DFT results

1. trigonal RbSbTeO6 (space group P312): DFT-r2SCAN electron mass (in the ab plane) 0.44 m_e, electron mass (along c) 0.97 m_e
2. FeV3O8 (space group P-1): r2SCAN+U electron mass (at 3° from c) 14 m_e, electron mass (at 11° from the normal to the ac plane) 27 m_e
3. monoclinic Cm3Re2O10 (space group C2/m): DFT-r2SCAN electron mass (along b) 1.6 m_e, electron mass (at 3° from a) 10 m_e
4. triclinic C24H30O18P6Tb2 (space group P-1): r2SCAN+rVV10 electron mass (at 8° from a) 1.4 m_e, electron mass (at 18° from the normal to the ac plane) 4.3 m_e
5. monoclinic NiCo2SiO4 (space group Cm): r2SCAN+U electron mass (along b) 0.39 m_e, electron mass (at 5° from [101]) 0.57 m_e, electron mass (at 10° from [10−1]) 0.77 m_e
6. RaGdCuS3 (space group Cmcm): DFT-r2SCAN electron mass (along a) 0.39 m_e, electron mass (along b) 0.76 m_e, electron mass (along c) 0.95 m_e
7. triclinic RbCuScBr6 (space group P1): r2SCAN+rVV10 electron mass (along b) 11 m_e
8. monoclinic RbFeNbSe3 (space group P21/m): DFT-r2SCAN electron mass (along b) 0.38 m_e, electron mass (along c) 2.3 m_e